Simulation summary

compound, space group, functional, atomic volume [Å3/atom]
francium silver lead fluoride Fr2AgPbF6, Fm-3m, r2SCAN, 20